Sc2MnNiGa4 (Amm2) by r2SCAN meta-GGA → ρλ along the worst axis 65.8 ×10⁻¹⁶ Ω m²
amorphous Si0.69Sr0.31O1.01N0.454 by r2SCAN meta-GGA (remark: a learned potential made the glass) → formation energy per atom (ΔEf) -2.435 eV per atom
FO5V3 (P-1) by r2SCAN+U → mean Bader charge on vanadium atoms 2.16 e, mean Bader charge on oxygen atoms -1.14 e, mean Bader charge on fluorine atoms -0.77 e
ordered Hg0.6Zn0.4Se0.4Te0.6 (Imm2) by PET-OMat-S (machine-learned potential) → softest optical mode frequency at q = 0 (negative if unstable) 16.58 cm^-1
PtS8Sn3 (P4_332) by HSE06+D3 → formation enthalpy -0.5 eV per atom
Cu9Hg2Ge (P4/mmm) by WC → near-Fermi-level density of states (DOS, window half-width ≈ 0.4 eV) 0.264 states/eV per atom
Co2NTa4 (Fd-3m) by r2SCAN meta-GGA → site-projected magnetic moment of Co 1.34 μ_B
C2H2B3N3 (R3m) by a fit to the RPA's screening (on r2SCAN's bands) → screening wave vector 1.42 Å⁻¹
BaHfSi3O9 (P-6c2) by r2SCAN meta-GGA → 298 K rms displacement ⟨u_c²⟩^(1/2) of oxygen atoms 0.102 Å, square root of the mean-square displacement (MSD) of O along an axis normal to c at 298 K 0.089 Å
Ir4La2Si3Ti (P-4m2) by r2SCAN meta-GGA → wavelength of the reflectance dip 650 nm, minimum reflectance of the dip 43 %
ordered Na2AuSb0.5As0.5 (Amm2) by r2SCAN meta-GGA → number of electrons in occupied 4s states per As atom 1.8, mean energy of the filled arsenic 4s states measured from the valence band edge -10.30 eV, number of electrons in occupied 4p states per As atom 4.3, mean energy of the filled arsenic 4p states measured from the valence band edge -1.97 eV
In2RuY6 (P31m) by r2SCAN meta-GGA → near-Fermi-level density of states (DOS, window half-width ≈ 0.4 eV) 1.119 states/eV per atom
IrSbSe (P2_1/c) by r2SCAN meta-GGA → average atomic basin volume of iridium from Bader analysis 20.3 Å^3, average atomic basin volume of antimony from Bader analysis 20.9 Å^3, average atomic basin volume of selenium from Bader analysis 21.4 Å^3
Cs2LaO6Pu (Fm-3m) by r2SCAN+U → net spin moment 0.0 μB per atom
CNiSr (P4/nmm) by r2SCAN+rVV10 → C11 176 GPa, C12 29.7 GPa, C13 19.5 GPa, C33 97.7 GPa, C44 9.4 GPa, C66 45.5 GPa
rhombohedral yttrium oxyfluoride by r2SCAN meta-GGA → gravimetric heat capacity (T = 300 K) 0.511 kJ/(kg K)
trigonal Ge2As2Te5(0001)/tetragonal Y2Ge2O7(100) stack by r2SCAN+rVV10 → work of interfacial separation 0.47 J m-2, shortest interatomic distance across the interface 2.82 Å, interfacial dipole shift -0.48 eV
K2NaGa3F12 (R-3m) by r2SCAN meta-GGA → electron DOS mass mde 0.57 m₀, effective density of states at the conduction band edge at 300 K 1.1e+19 per cm³, energy distance from the lowest conduction band to the next 3.51 eV, effective mass (holes) 11 m₀, valence band DOS mass 21 m₀, effective DOS Nv (T = 300 K) 2.3e+21 per cm³
LaAu3Al2 (P6/mmm) by DFT (PBEsol) (remark: without LO-TO splitting) → highest phonon wavenumber at q = 0 (without LO–TO splitting) 313 cm^-1
In2MgSrZn (I-4m2) by DFT (PBEsol) → elastic constant C33 64.98 GPa, elastic constant C44 23.19 GPa, direction-averaged Drude plasma frequency 5.293 eV, intraband plasma energy for polarisation parallel to the basal plane 5.103 eV, c-axis Drude plasma frequency 5.653 eV, product of resistivity and electron mean free path, averaged over directions 13.94 10⁻¹⁶ Ω m²
Hg2MgSSe2 (Cmc2_1) by DFT (PBEsol) → calculated smallest valence-to-conduction band gap at the same k-point 0.328 eV
Hf5Ge3/SiGe(100) Schottky junction by r2SCAN with HSE06 band edges → n-type SBH 0.547 eV, p-type SBH 0.487 eV
LaNdO2(O2) (Cm) by DD-r2SCANH (remark: 4f levels left out) → calculated electronic band gap 6.3 eV
Cu2SSiTe3Zn (Cm), hole carriers by r2SCAN + SOC (remark: The undoped crystal's own electrons and holes change the coefficient by 10 μV/K or more up to 10¹⁸ per cm³ at 600 K and up to 10¹⁹ at 900 K, and the second set's often at heavier doping and lower temperature too. Those values, of which some even have their sign reversed, hang on the gap, and on giving electrons and holes the same relaxation time. r2SCAN usually makes a gap too narrow. HSE06 gives these bands a gap of 1.02 eV) → Seebeck coefficient (1e+18 cm⁻³ doping, 300 K) 403 μV K⁻¹, Seebeck coefficient (1e+19 cm⁻³ doping, 300 K) 220 μV K⁻¹, Seebeck coefficient (1e+20 cm⁻³ doping, 300 K) 98 μV K⁻¹, Seebeck coefficient (1e+21 cm⁻³ doping, 300 K) 61 μV K⁻¹